Computed values

1. Ta4FeP in P4/mcc, +1.2% biaxial strain in the (001) plane: PBEsol+DMFT largest local d moment surviving at long times in the paramagnet 0.267 Bohr magnetons, largest instantaneous d-shell magnetic moment 1.751 Bohr magnetons, mass enhancement factor 1.096
2. AgTi3C in Cmcm: DFT-r2SCAN worst-axis resistivity scaling figure of merit ρ_0 × λ 27.8 ×10⁻¹⁶ Ω m²
3. Al9Pd2Sr in I4_1/amd: DFT-r2SCAN mean Sr Bader volume 18.6 Å³, mean Pd Bader volume 28.9 Å³, mean Al Bader volume 14.7 Å³
4. Zn2Y3 in P4/mmm: DFT-r2SCAN 4d-projected electron count per Y site in the occupied bands 2.3, E_F-referenced center of mass of the occupied Y 4d partial DOS -1.39 eV, 3d-projected electron count per Zn site in the occupied bands 9.9, E_F-referenced center of mass of the occupied Zn 3d partial DOS -7.19 eV
5. Cr2O3F in Imma: r2SCAN+U reflectance (λ = 450 nm) 16 %, reflectance (λ = 550 nm) 12 %, reflectance (λ = 633 nm) 11 %, reflectance (λ = 650 nm) 11 %
6. Cs3LaPu2S6 in C2/m: DFT-HSE06 calculated minimum direct band gap 2.45 eV
7. C6H6Cl2CuN4 in P21: DFT-HSE06 largest magnitude of the magnetisation integrated over one Cu-centred atomic sphere 0.70 Bohr magnetons
8. AgRu3Sc4 in R-3m: DFT-r2SCAN compression modulus 135 GPa